We ran PET-OMat, quasi-harmonic to first order (on a structure that the potential relaxed and DFT didn't) on Zr4AsTe3 [P-6m2] and found that its average linear thermal expansion coefficient at 300 K (machine-learning potential) is 8.9 ppm/°C, its average linear CTE (300–1000 K, MLIP) is 9.2 ppm/°C, its Grüneisen parameter γ at 300 K (MLIP) is 1.49, its MLIP-predicted coefficient of thermal expansion α_a at 300 K is 8.0 ppm/°C, its b-axis CTE at 300 K (ML potential) is 8.0 ppm/°C and its α_c (300 K, MLIP) is 10.7 ppm/°C.

We ran PBE on CaF2-type UN2 (species: ice, start: crystal) and found that its exothermicity of the reaction with ice is 0.62 eV per molecule and its first-step gravimetric water uptake from ice, relative to the starting solid is 16.9 %.